First-principles data

* hexagonal K<sub>2</sub>MnF<sub>6</sub>: r2SCAN+U T<sub>CW</sub> -0.49 K